compound, symmetry, case, functional, remark, result
ZrPd₃Au₂ intermetallic, "Cmmm, orthorhombic", -, SevenNet-l3i5 (machine-learned potential), -, lowest optical phonon at the zone centre (negative if imaginary) 72.98 cm⁻¹
MgCdZn2Se4, I-42m, -, r2SCAN+rVV10, -, gap slope with pressure 61.6 meV/GPa; calculated gap slope with log volume -3.65 eV; calculated least direct gap slope with log volume -3.65 eV; hydrostatic bulk modulus 59.3 GPa
LiVF6, C2/m, "+2.4% uniaxial strain along [001], other dimensions held", GGA-PBEsol, -, lowest optical phonon at the zone centre (negative if imaginary) 12.42 cm⁻¹; mean electronic relative permittivity 2.374; long-wavelength refractive index (mean over directions) 1.541
Y₄Sb₃S, "Cmmm, orthorhombic", -, r2SCAN+rVV10, -, interband ε2 (0.5 eV) 2.3; interband ε2 (0.75 eV) 0.88; interband ε2 (1 eV) 2.0; interband ε2 (1.25 eV) 5.0; interband ε2 (1.5 eV) 6.3; interband ε2 (2 eV) 9.2
Hf₃Cu₂Zn₃ intermetallic, "P6̄2m, hexagonal", -, r²SCAN, -, mean Bader basin volume (Hf) 15.1 Å³; mean Bader basin volume (Cu) 16.9 Å³; mean Bader basin volume (Zn) 18.1 Å³
Rb₂LiVS₄ (rubidium lithium vanadium sulfide), "Fddd, orthorhombic", -, r2SCAN+rVV10, -, elastic constant (C44) 6.6 GPa; elastic constant (C55) 7.1 GPa; elastic constant (C66) 12.0 GPa
BaLa₂Ag₂Sn₂ intermetallic, "R3̄m, rhombohedral", -, r²SCAN, -, mean Bader basin volume (Ba) 31.7 Å³; mean Bader basin volume (La) 24.0 Å³; mean Bader basin volume (Ag) 27.4 Å³; mean Bader basin volume (Sn) 37.9 Å³
Sc₂In₂O (scandium indium oxide), "R3̄m, rhombohedral", -, GGA-PBEsol, -, lowest optical phonon at the zone centre (negative if imaginary) 51.73 cm⁻¹; resistivity from phonons at 300 K (in the basal plane) 12.98 μΩ cm; resistivity from phonons at 300 K (along c) 47.85 μΩ cm; electron-phonon coupling constant λ 0.389; electrons' mean free path at 300 K 8.678 nm
Bi₂MgSe₄ (bismuth magnesium selenide), "R3̄m, rhombohedral", -, HSE, -, calculated layer band gap 1.67 eV
WO₃ (tungsten oxide), "P4̄2₁m, tetragonal", "fluorine-for-oxygen substitution (F_O), site 4e at 0.24 0.74 0.51, in the growth that favours it most", r2SCAN with HSE06 band edges, "further charges may be stable; The perfect crystal gains by a distortion that a defect or a carrier set off in another calculation, so it is probably unstable at 0 K, and these numbers are for the undistorted form; Its formation energy is below zero at every Fermi level, so either the crystal takes up this defect in bulk, or a competing phase that would limit it isn't listed", formation energy with Fermi level in mid gap -1.29 eV
Pm3̄m YB₆(111)/Fddd Ag₂SO₄(001) interface, -, -, r2SCAN+rVV10 with HSE06 band edges, this method failed a lab check: a barrier's change between two metals on one substrate, electron barrier 0.428 eV; hole barrier 2.73 eV
NaPb₂PuBr₈ (sodium lead plutonium bromide), "P1̄, triclinic", -, r2SCAN+U, -, energy above hull 21 meV/atom; density 5.11 g/cm³
YRh₄Sn₆ intermetallic, "I4̄2m, tetragonal", -, r²SCAN, -, absorption of a small sphere in water (400 to 700 nm) 10 μm²/μm³; absorption of a small sphere in water (700 to 1350 nm) 5.4 μm²/μm³
Ag₃ThI₈ (silver thorium iodide), "R3̄m, rhombohedral", -, r2SCAN+rVV10, -, magnetisation 0.026 T; spin polarisation at Fermi level -58 %
Sr₂CuGa₃Al₄ intermetallic, "P4̄m2, tetragonal", -, r²SCAN, -, colour CIELAB (L*) 79; colour CIELAB (a*) 2; colour CIELAB (b*) -2; colour CIELAB (C*) 2
MgIrTaO6, P42nm, at 300 K, r²SCAN, -, lattice thermal conductivity 9.6 W/(m K); isotopically pure lattice thermal conductivity 9.6 W/(m K); lattice thermal conductivity in 100 nm grains 5.4 W/(m K); lattice thermal diffusivity 3.4 mm²/s; isochoric heat capacity 2.78 MJ/(m³ K); heat capacity weighted anharmonic linewidth percent of frequency 1.6
Ag2GeO3, P212121, "Cl on O's site, site 4a at 0.15 0.92 0.96", HSE, further charges may be stable, transition level above valence band (+1/0) 1.23 eV; transition level below conduction band (+1/0) 0.09 eV
pyrite-type GeN₂, -, at 600 K, r²SCAN, -, lattice thermal conductivity 33 W/(m K); isotopically pure lattice thermal conductivity 34 W/(m K); lattice thermal conductivity in 100 nm grains 16 W/(m K); lattice thermal diffusivity 7.9 mm²/s; isochoric heat capacity 4.16 MJ/(m³ K); heat capacity weighted anharmonic linewidth percent of frequency 1.3
Cd₃Hf electrode on amorphous ZrO₂, -, -, r2SCAN with HSE06 band edges, a learned potential made the glass; doubtful, hole barrier 4.119 eV
K2PbSnO4, Pmn21, -, r²SCAN, -, formation energy -1.59 eV/atom
Ca2AuSb, Fm-3m, "Sb vacancy, in the growth that favours it most", r2SCAN+rVV10 with HSE06 band edges, -, formation energy with Fermi level in mid gap 1.58 eV
CaRuRhGe2, I-4m2, -, r²SCAN, -, reflectance (450 nm) 45 %; reflectance (550 nm) 45 %; reflectance (633 nm) 49 %; reflectance (650 nm) 49 %
MgCd₄Se₅ (magnesium cadmium selenide), "I4̄, tetragonal", interstitial hydrogen (Hᵢ), HSE, -, transition level above valence band (+1/-1) 1.81 eV; transition level below conduction band (+1/-1) 0.12 eV
Tl₂PtCl₆ (thallium platinum chloride), "Fm3̄m, cubic", free carriers (electrons), HSE06+SOC, -, Seebeck coefficient at 600 K (doping 1e+18 per cm³) -620 μV/K; Seebeck coefficient at 600 K (doping 1e+19 per cm³) -422 μV/K; Seebeck coefficient at 600 K (doping 1e+20 per cm³) -230 μV/K; Seebeck coefficient at 600 K (doping 1e+21 per cm³) -76 μV/K